First-principles data

Heusler DyPd2In was studied in DFT-r2SCAN, where its energy above the hull (EAH) equals 0.0 meV per atom, its Fermi-level density of states equals 0.48 per eV per atom, its unrenormalized Sommerfeld coefficient γ0 equals 4.56 mJ/(mol K²) and its ρ_calc equals 10.66 g/cm^3.
Experimentally, Nb2S3 (phase not stated) has a density of 6 g/cm³ (x-ray). Within DFT-r2SCAN, Nb2S3 (space group C2/m) is found to have an energy above the hull (EAH) of 76 meV per atom, a cohesive energy of the solid of 5.61 eV atom⁻¹, a Fermi-level density of states of 0.36 per eV per atom, an unrenormalized Sommerfeld coefficient γ0 of 4.25 mJ/(mol K²) and a ρ_calc of 5.19 g/cm^3.